r2SCAN with HSE06 band edges predicts that a vacancy on the O sublattice (V_O) in Ba2YHO3 [P4/nmm, no. 129] (2c position, (x, y, z) = (0.25, 0.25, 0.92)) (remark: further charges may be stable) has an unpaired electron count at charge +2 of 0.00, an unpaired electron count at charge +1 of 1 and an unpaired electron count at charge 0 of 0.00.

r2SCAN with HSE06 band edges gives a vanadium substitutional on Si in β-silicon carbide (remark: further charges may be stable) an unpaired electron count at charge +1 of 0.00 and an unpaired electron count at charge 0 of 1.

r2SCAN with HSE06 band edges predicts that La on Ba's site in BaSnSi3O9 [P-6c2] (remark: further charges may be stable) has an unpaired electron count at charge +1 of 0.00 and an unpaired electron count at charge 0 of 1.

r2SCAN with HSE06 band edges predicts that a Nb substitutional on W (Nb_W) in tungsten(VI) oxide [P-42_1m, no. 113] (remark: The perfect crystal gains by a distortion that a defect or a carrier set off in another calculation, so it is probably unstable at 0 K, and these numbers are for the undistorted form) has an unpaired electron count at charge +2 of 1, an unpaired electron count at charge +1 of 0.00 and an unpaired electron count at charge -1 of 0.00.

r2SCAN with HSE06 band edges predicts that a C substitutional on O (C_O) in strontium dialuminate [C2/c, no. 15] (site (0.19, 0.45, 0.1), multiplicity 8, Wyckoff letter f) has an unpaired electron count at charge -2 of 0.00.

r2SCAN with HSE06 band edges gives a native N interstitial (N_i) in LiBeN [P2_1/c, no. 14] an unpaired electron count at charge +2 of 1, an unpaired electron count at charge +1 of 2, an unpaired electron count at charge 0 of 1, an unpaired electron count at charge -1 of 0.00 and an unpaired electron count at charge -3 of 0.00.

r2SCAN+rVV10 with HSE06 band edges gives a Li interstitial (Li_i) in molybdenum(VI) oxide-II (remark: further charges may be stable) an unpaired electron count at charge +1 of 0.00 and an unpaired electron count at charge 0 of 1.

r2SCAN with HSE06 band edges gives Li on Sr's site in SrSnO3 [Cmcm] (remark: further charges may be stable) an unpaired electron count at charge 0 of 1 and an unpaired electron count at charge -1 of 0.00.

r2SCAN with HSE06 band edges gives a Cl substitutional on O (Cl_O) in hexagonal yttrium oxysulphide an unpaired electron count at charge +1 of 0.00, an unpaired electron count at charge 0 of 1 and an unpaired electron count at charge -1 of 0.00.

r2SCAN with HSE06 band edges gives a Ce substitutional on Al (Ce_Al) in aluminum nitride an unpaired electron count at charge +1 of 0.00, an unpaired electron count at charge 0 of 1 and an unpaired electron count at charge -1 of 2.

r2SCAN with HSE06 band edges predicts that a vacancy on the B sublattice (V_B) in magnesium tetraboride [Pnma, no. 62] (Wyckoff position 8d at (0.13, 0.06, 0.44)) (remark: further charges may be stable) has an unpaired electron count at charge -1 of 0.00 and an unpaired electron count at charge -2 of 1.

r2SCAN with HSE06 band edges predicts that Al vacancy in Al11O15N [P1] (site 1a at 0.27 0.75 0.74) has an unpaired electron count at charge +1 of 0.00, an unpaired electron count at charge 0 of 1, an unpaired electron count at charge -1 of 0.00, an unpaired electron count at charge -2 of 1 and an unpaired electron count at charge -3 of 0.00.